| Compound | Space group | Theory | Elastic constant C44 [GPa] | Elastic constant C55 [GPa] | Elastic constant C66 [GPa] | Elastic constant C14 [GPa] | Elastic constant C15 [GPa] | Elastic constant C16 [GPa] |
|---|---|---|---|---|---|---|---|---|
| triclinic ordered PbZr₀.₇₅Ti₀.₂₅O₃ | P1, triclinic | r2SCAN meta-GGA | 34.0 | 37.6 | 39.9 | 25.7 | 9.8 | -8.7 |